r²SCAN gives tetragonal Ca2RhAu3Ga4 (P-4m2) a ΔE_hull of 32 meV per atom, a cohesive energy per atom of 3.78 eV/atom, an electronic DOS g(EF) of 0.33 per eV per atom, a bare Sommerfeld coefficient of 7.9 mJ/(mol K²), a calculated density of 9.03 g/cm³ and a formation energy per atom including spin-orbit coupling of -0.672 eV/atom.
r²SCAN predicts that rhombohedral YZrPSe (R3m) has a ΔE_hull of 100 meV per atom, a cohesive energy per atom of 5.67 eV/atom, an electronic DOS g(EF) of 0.27 per eV per atom, a bare Sommerfeld coefficient of 2.56 mJ/(mol K²) and a calculated density of 5.60 g/cm³.
r²SCAN+U+rVV10 gives orthorhombic K2AgCuCl5 (Cmc2_1) a ΔE_hull of 50 meV per atom, an electronic DOS g(EF) of 0.40 per eV per atom, a bare Sommerfeld coefficient of 8.46 mJ/(mol K²) and a calculated density of 3.21 g/cm³.
r²SCAN predicts that monoclinic Ta6NbW2 (C2/m) has a ΔE_hull of 12 meV per atom, a cohesive energy per atom of 7.83 eV/atom, an electronic DOS g(EF) of 0.97 per eV per atom, a bare Sommerfeld coefficient of 20.52 mJ/(mol K²), a calculated density of 16.28 g/cm³ and a formation energy per atom including spin-orbit coupling of -0.042 eV/atom.
r²SCAN gives cubic Pd3AuB (Pm-3m) a ΔE_hull of 82 meV per atom, a cohesive energy per atom of 4.53 eV/atom, an electronic DOS g(EF) of 0.09 per eV per atom, a bare Sommerfeld coefficient of 1.05 mJ/(mol K²), a calculated density of 12.14 g/cm³ and a formation energy per atom including spin-orbit coupling of -0.135 eV/atom.
r²SCAN gives orthorhombic MgIr3 (Imm2) a ΔE_hull of 0.0 meV per atom, a cohesive energy per atom of 6.05 eV/atom, an electronic DOS g(EF) of 0.43 per eV per atom, a bare Sommerfeld coefficient of 4.04 mJ/(mol K²), a calculated density of 17.34 g/cm³ and a formation energy per atom including spin-orbit coupling of -0.274 eV/atom.
r²SCAN+rVV10 predicts that monoclinic Y4Sb2PTe (P2/m) has a ΔE_hull of 63 meV per atom, a cohesive energy per atom of 5.19 eV/atom, an electronic DOS g(EF) of 0.24 per eV per atom, a bare Sommerfeld coefficient of 4.40 mJ/(mol K²), a calculated density of 5.70 g/cm³ and a formation energy per atom including spin-orbit coupling of -1.564 eV/atom.
r²SCAN gives monoclinic Sr3Pt4Zn7 (C2/m) a ΔE_hull of 48 meV per atom, a cohesive energy per atom of 3.36 eV/atom, an electronic DOS g(EF) of 0.42 per eV per atom, a bare Sommerfeld coefficient of 14.0 mJ/(mol K²), a calculated density of 9.10 g/cm³ and a formation energy per atom including spin-orbit coupling of -0.591 eV/atom.